Q: What does r2SCAN give for VTi<sub>5</sub>C<sub>6</sub> (C2/m, monoclinic)?
A: The interband ε2 (0.5 eV) is 18, the interband ε2 (0.75 eV) is 11, the interband ε2 (1 eV) is 11, the interband ε2 (1.25 eV) is 13, the interband ε2 (1.5 eV) is 17 and the interband ε2 (2 eV) is 19.

Q: What does r²SCAN+rVV10 give for Ba<sub>2</sub>Sb<sub>2</sub>O<sub>2</sub>Se<sub>3</sub> (C2/m, monoclinic) (remark: has imaginary modes; without LO-TO splitting)?
A: The highest zone-center phonon is 618 cm⁻¹.

Task: estimate the r2SCAN result for La<sub>2</sub>OSeF<sub>2</sub> (R-3m, rhombohedral) (for T = 300 K).
Answer: lattice thermal conductivity (a) 4.0 W/(m K), lattice thermal conductivity (b) 4.0 W/(m K) and lattice thermal conductivity (c) 2.3 W/(m K)

Task: estimate the HSEsol+SOC result for TaZrCa<sub>2</sub>O<sub>6</sub> (Fm-3m, cubic).
Answer: volume 13.0 Å³ per atom

Task: estimate the r²SCAN+U result for Mg2MoO5 (P-1).
Answer: formation energy -2.51 eV per atom

Q: What does r²SCAN + SOC give for ScLaTe<sub>3</sub> (Pnma, orthorhombic)?
A: The valence spin splitting is 0.00 meV, the valence spin splitting coefficient α is 0.00 eV Å, the conduction spin splitting is 0.00 meV and the conduction spin splitting coefficient α is 0.00 eV Å.

Q: What does r2SCAN give for Bi<sub>2</sub>Sc<sub>4</sub>AsSe (P2/m, monoclinic)?
A: The resistivity times mean free path along worst axis is 28.7 ×10⁻¹⁶ Ω m².

Task: estimate the r2SCAN result for Rb2Na2BaF7 (C2/m).
Answer: volume 17.1 Å³ per atom

Task: estimate the HSE06 + SOC result for conduction electrons in BaSb<sub>3</sub> (C2/m, monoclinic).
Answer: highest power factor over relaxation time (300 K) 7.3 ×10¹⁰ W/(m K² s), highest power factor over relaxation time (600 K) 20 ×10¹⁰ W/(m K² s) and highest power factor over relaxation time (900 K) 32 ×10¹⁰ W/(m K² s)

Task: estimate the r2SCAN result for a V<sub>N</sub><sup>0</sup> center in orthorhombic zinc silicon nitride (Pna2<sub>1</sub>, orthorhombic) (N-rich chemical potentials).
Answer: formation energy 5.37 eV

Task: estimate the r2SCAN result for FeGa2S4 (I-4).
Answer: shear modulus 22.0 GPa, Young's modulus 57.2 GPa, Poisson ratio 0.30, density 3.62 g/cm³, hydrostatic bulk modulus 47.8 GPa and universal anisotropy index 3.2

Task: estimate the r2SCAN result for Na2BeGeAs2 (P3m1).
Answer: energy above hull 17 meV/atom, cohesive energy 3.03 eV/atom and density 3.61 g/cm³